First-principles data

Ag$_2$GeSeS$_2$ [Cmc2$_1$] was studied in DFT (r2SCAN), where its formation energy equals -0.28 eV/atom.

Within r2SCAN+rVV10, Mg4Se3S [Pmn21] is found to have an elastic constant C$_{44}$ of 16.3 GPa, an elastic constant C$_{55}$ of 16.4 GPa and an elastic constant C$_{66}$ of 16.9 GPa.